LDA predicts that InTlF6 (P3) (remark: doubtful: it includes the strain energy of another functional's geometry) has an energy relative to the R-3 order of 0.776 meV/atom. revTPSS gives MgTi2Sn (P4/mmm) (using the MgSc2Sn cell parameters) (remark: doubtful) a density of states within about 0.2 eV of the Fermi level of 1.264 states/eV per atom, a mean Fermi velocity of 2.324 10⁵ m/s and a largest spin moment on one atom of 0.326 μB. r²SCAN predicts that CaNi4P2 (R-3m) has an absorption of a small sphere in water (400 to 700 nm) of 25 μm²/μm³ and an absorption of a small sphere in water (700 to 1350 nm) of 5.7 μm²/μm³. HISS gives TaNb3Ni2 (Amm2) a volume of 15.2 Å³ per atom.